Calculated properties

Sc3PtSn3 (C2/m)
functional: r2SCAN
energy above hull: 76 meV/atom
cohesive energy: 4.73 eV/atom
states at Fermi level: 0.54 per eV per atom
unenhanced Sommerfeld coefficient: 8.96 mJ/(mol K²)
density: 7.33 g/cm³
formation energy with spin-orbit coupling: -0.791 eV/atom

PrAu2In4 (Pnma)
functional: r2SCAN
remark: 4f levels left out
energy above hull: 7 meV/atom
states at Fermi level: 0.28 per eV per atom
unenhanced Sommerfeld coefficient: 4.62 mJ/(mol K²)
density: 10.16 g/cm³
formation energy with spin-orbit coupling: -0.535 eV/atom

orthorhombic Y2SiO5 (yttrium oxyorthosilicate) (Pnma)
functional: r2SCAN
isochoric heat capacity (50 K): 16.8 J/(mol K)
isochoric heat capacity (100 K): 54.4 J/(mol K)
isochoric heat capacity (200 K): 112.0 J/(mol K)
isochoric heat capacity (298 K): 144.8 J/(mol K)
isochoric heat capacity (600 K): 181.6 J/(mol K)
isochoric heat capacity (1000 K): 192.8 J/(mol K)

monoclinic RbNbNiS3 (P21/m)
functional: r2SCAN
energy above hull: 1 meV/atom
cohesive energy: 4.63 eV/atom
states at Fermi level: 0.08 per eV per atom
unenhanced Sommerfeld coefficient: 1.14 mJ/(mol K²)
density: 4.27 g/cm³